r²SCAN+rVV10 run on Ag(001) on HfO2(100) (polar orthorhombic hafnia type) finished: spacing = 2.09 Å
r2SCAN run on Sr2Ir3O8 (C2/m), 193Ir Mössbauer effect finished: mean isomer shift against Ir metal = -0.78 mm/s
r²SCAN + spin-orbit coupling run on MoAlB MAB phase, holes in the valence band (remark: The undoped crystal's own electrons and holes change the coefficient by 10 μV/K or more up to 10²¹ per cm³ at 300 K, up to 10²¹ at 600 K and up to 10²¹ at 900 K, and the second set's often at heavier doping and lower temperature too. Those values, of which some even have their sign reversed, hang on the overlap, and on giving electrons and holes the same relaxation time. r2SCAN can close a real gap. HSE06 gives these bands no gap) finished: Seebeck coefficient at 300 K (doping 1e+18 per cm³) = -13 μV/K, Seebeck coefficient at 300 K (doping 1e+19 per cm³) = -13 μV/K, Seebeck coefficient at 300 K (doping 1e+20 per cm³) = -13 μV/K, Seebeck coefficient at 300 K (doping 1e+21 per cm³) = -12 μV/K
the study of a defect (r²SCAN, along one configuration coordinate) run on scheelite-type hafnium germanate, In_Ge defect finished: width of the defect's emission band at half its height, at 300 K = 0.65 eV, defect's Huang-Rhys factor = 19.3
r²SCAN+rVV10 shifted to the HSE06 gap run on Cs2PbBr2F2 (I4/mmm) finished: onset of direct absorption at 1 per μm = 4.22 eV, calculated onset above band gap = 0.02 eV, onset of direct absorption at 10 per μm = 5.13 eV, direct absorption at 589 nm = 0.00 per μm, efficiency of an ideal solar cell 0.5 μm thick by direct absorption = 0.0 %
HSE06 run on scheelite-type calcium molybdate, +3% uniaxial strain along [110] finished: lattice constant c = 11.37 Å, density = 4.170 g/cm³, mean distance to the nearest neighbour = 1.876 Å, shortest distance from Mo to its first shell of neighbours = 1.761 Å, longest distance from Mo to its first shell of neighbours = 1.766 Å, mean transverse strain = -0.851 % [experiment: unstrained CaMoO4 (I41/a): density = 4.35 g/cm³; unstrained CaMoO4 (scheelite, I41/a): a = 5.226, c = 11.43 Å (298 K, X-ray diffraction)]
r2SCAN run on BiGaO3 (Pcca), +1.5% biaxial strain in the (010) plane, other dimensions held finished: mean electronic relative permittivity = 4.724, long-wavelength refractive index (mean over directions) = 2.173
r2SCAN run on BaYCuSeS2 (Cmcm) finished: energy above hull = 21 meV/atom, cohesive energy = 5.00 eV/atom, density = 4.89 g/cm³
r2SCAN run on MgV2Ni9 (P4/mmm) finished: plasma frequency = 1.99 eV, rms Fermi velocity = 2.70 ×10⁵ m/s, resistivity times mean free path = 41.6 ×10⁻¹⁶ Ω m², lowest plasma frequency = 1.74 eV, highest plasma frequency = 2.11 eV, resistivity times mean free path along best axis = 37.5 ×10⁻¹⁶ Ω m²
r2SCAN run on Sc6As3TeS2 (C2/m) finished: calculated band gap with spin-orbit coupling = 0.00 eV
r²SCAN with HSE06 band edges run on LiTlNd2Mo4O16 (C2/c), H_i defect (remark: 4f levels left out) finished: transition level above valence band (+1/0) = 2.54 eV, transition level below conduction band (+1/0) = 1.27 eV, transition level above valence band (0/-1) = 3.73 eV
PBEsol run on LaO2 (C2/m) finished: elastic Debye temperature = 397.6 K
Boltzmann equation in PET-MAD, on a structure that the potential relaxed and DFT didn't run on hafnia (Pbcn), temperature: 300, grain: 20 finished: share of the lattice thermal conductivity that is tunnelling between modes at 300 K by the Boltzmann equation in a learned potential = 5.00 %, share of the heat-carrying phonons' scattering that is by four-phonon collisions at 300 K by the Boltzmann equation in a learned potential = 4.0 %, free path beyond which half of the heat is carried at 300 K by the Boltzmann equation in a learned potential = 51.9 nm, lattice thermal conductivity along a at 300 K by the Boltzmann equation in a learned potential = 10.80 W/(m K), lattice thermal conductivity along b at 300 K by the Boltzmann equation in a learned potential = 11.06 W/(m K), lattice thermal conductivity along c at 300 K by the Boltzmann equation in a learned potential = 10.02 W/(m K) [experiment: HfO2 (monoclinic, P21/c): thermal conductivity = 1.14 W/(m K); HfO2 (phase not stated): thermal conductivity = 1.1 W/(m K) (298 K)]
r2SCAN run on SrIrPdAl2 (P4/nmm) finished: shear modulus = 26.1 GPa, Young's modulus = 72.4 GPa, Poisson ratio = 0.38, density = 7.54 g/cm³, hydrostatic bulk modulus = 104 GPa, universal anisotropy index = 1.1
r2SCAN run on Sc4B (R-3m) (remark: the magnetic order is undecided) finished: largest atomic moment = 0.45 μB, magnetisation = 0.23 T, size of the spin polarisation at Fermi level = 0.00 %, lead of parallel spins over the best other order = 1 meV per magnetic atom
r²SCAN+rVV10 run on Ba2P3 (P21/c) finished: nearest neighbours (P–P) = 2.23 Å, nearest neighbours (Ba–P) = 3.13 Å
r²SCAN+rVV10 run on Tl3PmY2S6 (C2/m) (remark: 4f levels left out) finished: calculated least direct gap = 2.20 eV, calculated band gap with spin-orbit coupling = 1.73 eV, calculated least direct gap with spin-orbit coupling = 2.02 eV
r2SCAN run on SbO2F (Cc) finished: bulk modulus = 74 GPa
r²SCAN+U run on Ag2ZnNiF6 (P-1) finished: largest spin moment within a sphere = 1.75 μB
r²SCAN with HSE06 band edges run on SrY2O4 (Cmcm), O vacancy, site 4c at 0 0.45 0.25 (remark: further charges may be stable) finished: emission width at 300 K (hole capture at charge +1) = 0.54 eV
r²SCAN+rVV10 run on Na3MnPu2Te6 (C2/m) finished: net magnetic moment = 1.17 μB per atom
HSE06 + spin-orbit coupling run on Ba4SrO5 (I4/m), mobile electrons finished: Seebeck coefficient at 900 K (doping 1e+18 per cm³) = -657 μV/K, Seebeck coefficient at 900 K (doping 1e+19 per cm³) = -459 μV/K, Seebeck coefficient at 900 K (doping 1e+20 per cm³) = -264 μV/K, Seebeck coefficient at 900 K (doping 1e+21 per cm³) = -94 μV/K
r2SCAN run on Sr3Rh2Ga4 (C2/m) finished: field gradient Vzz (Rh) = -2.88 ×10²¹ V/m², field gradient's asymmetry (Rh) = 0.56
r2SCAN run on Bi5Fe2O12 (C2/m), (11-1) surface plane finished: surface energy = 0.29 J/m²
r2SCAN run on Co3Rh (Pm-3m) finished: colour CIELAB (L*) = 85, colour CIELAB (a*) = -2, colour CIELAB (b*) = 2, colour CIELAB (C*) = 3
r²SCAN with HSE06 band edges run on Si(CN2)2 (Pn-3m), P on Si's site (remark: The perfect crystal gains by a distortion that a defect or a carrier set off in another calculation, so it is probably unstable at 0 K, and these numbers are for the undistorted form) finished: zero phonon line (hole capture at charge -1) = 3.11 eV, relaxation energy (hole capture at charge -1) = 1.43 eV, mean phonon energy (hole capture at charge -1) = 95 meV, classical barrier to nonradiative capture (hole capture at charge -1) = 0.50 eV, emission peak if radiative (hole capture at charge -1) = 1.68 eV, emission width at 300 K (hole capture at charge -1) = 0.89 eV
r2SCAN run on Sc2Mg3 (P4/mmm) finished: electrons per atom (filled shells, Sc 3d) = 2.1, band centre from the Fermi level (filled shells, Sc 3d) = -0.95 eV
HSE06 run on 3C-SiC (F-43m), In on Si's site (remark: further charges may be stable) finished: transition level above valence band (0/-1) = 0.62 eV, transition level below conduction band (0/-1) = 1.60 eV
r2SCAN run on Ta6W5Mn (Immm) finished: states at Fermi level with spin-orbit coupling = 0.66 per eV per atom, cohesive energy with spin-orbit coupling = 7.26 eV/atom
HSE06 run on MnTeSe4 (P2/m) finished: calculated band gap = 0.00 eV
r2SCAN run on Li2SmTmSe4 (P2/m) finished: mean Bader basin volume (Li) = 4.1 Å³, mean Bader basin volume (Sm) = 18.0 Å³, mean Bader basin volume (Tm) = 15.1 Å³, mean Bader basin volume (Se) = 36.3 Å³
HSE06 run on C30H34P2S2 (P1) finished: calculated least direct gap = 2.77 eV, calculated band gap with spin-orbit coupling = 2.73 eV